DFT results

C9H7ClN2 (No. 2) by DFT-HSE06 => calculated smallest direct band-gap energy Eg,dir 3.74 eV, calculated band-gap energy (incl. SOC) 3.70 eV
Zn2GeO4 (R-3) by r2SCANh => calculated smallest direct band-gap energy Eg,dir 3.73 eV, calculated band-gap energy (incl. SOC) 3.73 eV, crystallographic density Dx 4.81 g/cc, E_compound − E_competing phases -27 meV/atom; vs measured: band gap = 4.68 eV, band gap = 4.6 eV (willemite), density = 4.82 g/cm³ (hexagonal)
Ba3Tm2O5Cl2 (I4/mmm) by DFT-HSE06 (remark: 4f levels left out) => calculated smallest direct band-gap energy Eg,dir 5.27 eV
AgInZrTe3 (silver indium zirconium telluride) (No. 11) by DFT-HSE06 => calculated smallest direct band-gap energy Eg,dir 0.33 eV, calculated band-gap energy (incl. SOC) 0.20 eV, calculated SOC-corrected minimum direct gap 0.31 eV
Ra2OBrF (No. 156) by DFT-HSE06 => calculated smallest direct band-gap energy Eg,dir 3.99 eV, calculated band-gap energy (incl. SOC) 3.45 eV, calculated SOC-corrected minimum direct gap 3.98 eV
6H-perovskite Ba3CaSb2O9 by DFT-HSE06 => calculated smallest direct band-gap energy Eg,dir 5.25 eV, calculated band-gap energy (incl. SOC) 5.26 eV, calculated SOC-corrected minimum direct gap 5.26 eV
Na2CaBiH (P4/mmm) by DFT-HSE06 => calculated smallest direct band-gap energy Eg,dir 1.99 eV, calculated band-gap energy (incl. SOC) 0.46 eV, calculated SOC-corrected minimum direct gap 1.42 eV
Na3Ca3OsO8 (R-3m) by DFT-HSE06 => calculated smallest direct band-gap energy Eg,dir 1.28 eV
Ra6ThO8 (radium thorium oxide) (No. 225) by DFT-HSE06 => calculated smallest direct band-gap energy Eg,dir 3.57 eV, calculated band-gap energy (incl. SOC) 3.39 eV, calculated SOC-corrected minimum direct gap 3.39 eV
FrRb4F5 (francium rubidium fluoride) (No. 12) by DFT-HSE06 => calculated smallest direct band-gap energy Eg,dir 7.28 eV, calculated band-gap energy (incl. SOC) 6.94 eV, calculated SOC-corrected minimum direct gap 7.09 eV
Ba8Fe8O21 (barium iron oxide) (No. 1) by DFT-HSE06 => calculated smallest direct band-gap energy Eg,dir 1.59 eV
K2CaZnAs2 (Ibam) by r2SCAN+rVV10 => calculated smallest direct band-gap energy Eg,dir 1.63 eV
Ag3(AsF6)I2 (No. 12) by r2SCAN+rVV10 => calculated smallest direct band-gap energy Eg,dir 2.06 eV, calculated band-gap energy (incl. SOC) 2.05 eV
Cu3CdO4 (copper cadmium oxide) (No. 223) by r2SCAN+U => calculated smallest direct band-gap energy Eg,dir 1.28 eV
Ba2OBr2 (No. 72) by DFT-HSE06 => calculated smallest direct band-gap energy Eg,dir 4.78 eV, calculated band-gap energy (incl. SOC) 4.61 eV, crystallographic density Dx 4.67 g/cc, E_compound − E_competing phases -36 meV/atom
Hg3SeS2 (No. 43) by DFT-HSE06 => calculated smallest direct band-gap energy Eg,dir 0.18 eV
NbMnRuSi (niobium manganese ruthenium silicide) (No. 216) by DFT-HSE06 => calculated smallest direct band-gap energy Eg,dir 0.87 eV, calculated band-gap energy (incl. SOC) 0.30 eV, calculated SOC-corrected minimum direct gap 0.81 eV
AuAlSi2As4 (I-4) by DFT-HSE06 => calculated smallest direct band-gap energy Eg,dir 1.22 eV
CaCF (No. 12) by DFT-HSE06 => calculated smallest direct band-gap energy Eg,dir 5.21 eV, calculated band-gap energy (incl. SOC) 5.07 eV
lonsdaleite silicon by DFT-HSE06 => calculated smallest direct band-gap energy Eg,dir 1.70 eV; vs measured: Si (Fd-3m): smallest direct gap = 3.4 eV (298 K, at Γ)
C5H5O4Cl (P-1) by DFT-HSE06 => calculated smallest direct band-gap energy Eg,dir 4.73 eV, calculated band-gap energy (incl. SOC) 4.69 eV
CaPuBr6 (calcium plutonium bromide) (No. 148) by DFT-HSE06 => calculated smallest direct band-gap energy Eg,dir 2.06 eV
MnScInTe3 (manganese scandium indium telluride) (No. 11) by DFT-HSE06 => calculated smallest direct band-gap energy Eg,dir 1.17 eV, calculated band-gap energy (incl. SOC) 0.79 eV
Y2BiNpO8 (yttrium bismuth neptunium oxide) (No. 65) by DFT-HSE06 => calculated smallest direct band-gap energy Eg,dir 1.30 eV